Calculated properties

Calculations on Ca2HfZrSb4 [#10] with r²SCAN+rVV10 yield a second-order elastic constant C46 of 21.2 GPa.
With r²SCAN, we obtain for Ca2LaGe4 [#71] a second-order elastic constant C44 of 35.6 GPa, a second-order elastic constant C55 of 28.2 GPa and a second-order elastic constant C66 of 56.0 GPa.
With r²SCAN+rVV10, we obtain for SnGeO3 [#14] (remark: elastically unstable) a second-order elastic constant C46 of -5.8 GPa.
Calculations on Rb2RuCl4F2 [#12] with r²SCAN+rVV10 yield a second-order elastic constant C44 of 10.0 GPa, a second-order elastic constant C55 of 11.9 GPa, a second-order elastic constant C66 of 8.8 GPa, a second-order elastic constant C15 of -2.7 GPa, a second-order elastic constant C25 of -0.8 GPa and a second-order elastic constant C35 of -4.9 GPa.
Calculations on La4GeSbTe2 [#10] with r²SCAN+rVV10 yield a second-order elastic constant C11 of 102 GPa, a second-order elastic constant C12 of 31.0 GPa, a second-order elastic constant C13 of 44.2 GPa, a second-order elastic constant C22 of 103 GPa, a second-order elastic constant C23 of 44.3 GPa and a second-order elastic constant C33 of 85.0 GPa.
Calculations on C12H16Br2N2Na2O7S2 [#5] with r²SCAN+rVV10 yield a second-order elastic constant C46 of -1.1 GPa.
Calculations on CuAuF5 [#2] with r²SCAN yield a second-order elastic constant C24 of 1.0 GPa, a second-order elastic constant C25 of 6.2 GPa, a second-order elastic constant C26 of 7.7 GPa, a second-order elastic constant C34 of 1.2 GPa, a second-order elastic constant C35 of 9.0 GPa and a second-order elastic constant C36 of 10.0 GPa.
Calculations on Sr2Si2Se5 [#14] with r²SCAN+rVV10 yield a second-order elastic constant C46 of -3.1 GPa.